First-principles data

- Ni5SnS (P4/mmm), 119Sn Mössbauer resonance: r2SCAN meta-GGA isomeric shift of Sn referred to CaSnO3 or SnO2 1.25 mm/s, nuclear quadrupole splitting of Sn 0.09 mm/s, principal EFG component Vzz at the Sn site -1.14 ×10²¹ V/m², Sn-site field-gradient asymmetry parameter 0.00